Calculated properties

With r2SCAN+U, we obtain for monoclinic CoO2 (cobalt(IV) oxide) (C2/m) a volume of the conventional unit cell of 251.0 Å³ and a number of atoms in the cell of 24.